AlBa4Si3 (Pmm2, orthorhombic); r2SCAN; unit cell volume 265.9 Å³; number of atoms in the cell 8
AlBa2Ga2Si (P-4m2, tetragonal); r2SCAN; volume of the conventional unit cell (Z = 1) 167.3 Å³
CdCu2GeS4 (Fmm2, orthorhombic); PBEsol; unit cell volume 620.3 Å³; number of formula units Z 4
Ta5V (P4/mmm, tetragonal); PBEsol; unit cell volume 101.4 Å³; number of formula units Z 1
BaNbS3 (P63/mmc, hexagonal); r2SCAN; unit cell volume (10 atoms) 237.2 Å³
MgO12W4 (P1, triclinic); r2SCAN+U; conventional cell volume 207.1 Å³; number of atoms in the cell 17
Nb3C2H (Immm, orthorhombic); r2SCAN; cell volume V (12 atoms) 131.3 Å³; volume per atom 10.94 Å³
BiCsPt (P213, cubic); r2SCAN; cell volume 421.1 Å³; number of atoms in the cell 12
NbSi2Ti (Immm, orthorhombic); PET-MAD-S 1.6 (machine-learned potential); cell volume V 120.8 Å³; number of formula units Z 2
AsGa2N (Cm, monoclinic); PBEsol; cell volume V (24 atoms) 394.5 Å³
BiNOTh2 (I-4m2, tetragonal); PBEsol; unit cell volume 210.8 Å³; number of atoms in the cell 10
AgBa3F48P8 (Fmm2, orthorhombic); r2SCAN; volume of the unit cell (240 atoms) 3554 Å³
Ni4PdRu (P4/mmm, tetragonal); PBEsol; unit cell volume (Z = 1) 69.77 Å³; volume per atom 11.63 Å³
Fe2Pt7 (P-62m, hexagonal); PBEsol; unit cell volume (Z = 1) 130.5 Å³
Mn6SmSn6 (P6/mmm, hexagonal); r2SCAN; unit-cell volume (Z = 1) 259.3 Å³
Al2AsGaInSb3 (Cm, monoclinic); HSE06; unit cell volume 462.3 Å³; number of formula units Z 2